monoclinic CaNiCu [Cm] by DFT-r2SCAN → spectral extent of optical hyperbolicity 0.00 eV, mean imaginary part of the interband dielectric function from 800 to 2500 nm 26